Task: estimate the r2SCAN+U result for CrLaTeO6 in P-31c.
Answer: thermal pressure slope ∂P_th/∂T along a at room temperature 1.9 MPa/K, b-axis thermal pressure coefficient at room temperature 1.9 MPa/K and thermal pressure coefficient along the c axis at room temperature 1.2 MPa/K

Task: estimate the r2SCAN+rVV10 result for ScAgP2S6 in P-31c.
Answer: thermal pressure slope ∂P_th/∂T along a at room temperature 1.9 MPa/K, b-axis thermal pressure coefficient at room temperature 1.9 MPa/K and thermal pressure coefficient along the c axis at room temperature 0.91 MPa/K